Simulation summary

formula & space group & theory & remark & Pugh ratio (K/G) & speed of sound (longitudinal) [km/s] & shear-wave speed c$_{s}$ [km/s] & mean sound speed [km/s] & Debye temperature θ$_{D}$ [K] & κ$_{L}$,min [W/mK] \\
\hline
Zr$_{3}$CoGa$_{3}$ & C2/m & r2SCAN & metallic, and in good metals electrons carry most of the heat & 1.69 & 5.52 & 3.17 & 3.53 & 401 & 0.97 \\
YPb$_{2}$ & Cmcm & r2SCAN & metallic, and in good metals electrons carry most of the heat & 1.82 & 3.17 & 1.78 & 1.98 & 193 & 0.40 \\
Y$_{2}$Pd$_{2}$Ag & P4/mbm & r2SCAN & metallic, and in good metals electrons carry most of the heat & 3.15 & 4.09 & 1.93 & 2.17 & 233 & 0.57 \\
V$_{2}$WRu$_{3}$ & P4/mmm & r2SCAN & metallic, and in good metals electrons carry most of the heat & 2.74 & 6.02 & 2.98 & 3.35 & 415 & 1.2 \\
Ba2Sr3Ca3 & Pmmm & r2SCAN & - & 2.35 & 2.78 & 1.45 & 1.62 & 128 & 0.22 \\
Mn$_{4}$Ga$_{2}$CN & P-3m1 & r2SCAN & metallic, and in good metals electrons carry most of the heat & 1.35 & 5.98 & 3.65 & 4.03 & 528 & 1.4 \\
CuIrO4 & I41md & r2SCAN & - & 2.64 & 6.13 & 3.08 & 3.45 & 474 & 1.5 \\
IrP3O9 & P-1 & r2SCAN & - & 0.86 & 4.07 & 2.75 & 3.00 & 371 & 0.92 \\